First-principles data

With PBEsol, we obtain for monoclinic Tl$_4$SiGe$_3$P$_4$ [Cm] a unit-cell volume (24 atoms) of 608.6 Å³.
Calculations on ZrCu4In [F-43m] with r²SCAN yield a unit-cell volume (24 atoms) of 349.2 Å³.
With r²SCAN, we obtain for monoclinic CuZnScSe$_3$ [Cm] a unit-cell volume (Z = 2) of 285.3 Å³.
With CHGNet 0.3.0 (machine-learned potential), we obtain for YZnIn [Imma] a unit-cell volume of 269.2 Å³ and a number of formula units Z of 4.
With PET-OMat-S (machine-learned potential), we obtain for HfZr3Ru4Co16 [P-43m] a unit-cell volume of 311.1 Å³ and a number of atoms in the cell of 24.
Calculations on wurtzite GaSb [P63mc] with PBE yield a unit-cell volume (Z = 2) of 120.0 Å³.
Calculations on orthorhombic Ag$_3$SbO$_3$ [Cmc2$_1$] with r2SCAN+rVV10 yield a unit-cell volume of 841.1 Å³ and a number of atoms in the cell of 56.
With PET-OMAD-S+D3(BJ) (machine-learned potential), we obtain for monoclinic CF$_4$ [C2/c] a unit-cell volume (20 atoms) of 296.5 Å³ and a volume per atom of 14.83 Å³.
With r²SCAN, we obtain for cubic Ta$_2$NbW [Fm$\bar{3}$m] a unit-cell volume (16 atoms) of 277.6 Å³.
Calculations on YBiCl6 [R3] with PBEsol yield a unit-cell volume (hexagonal axes) of 802.8 Å³, a number of atoms in the cell of 24 and a volume per atom of 33.45 Å³.
With PBEsol, we obtain for rhombohedral YPd$_2$Be$_3$ [R$\bar{3}$m] a unit-cell volume (hexagonal axes) of 265.7 Å³ and a number of formula units Z of 3.
With PBEsol, we obtain for PtPdSi [F-43m] a unit-cell volume of 181.6 Å³ and a number of atoms in the cell of 12.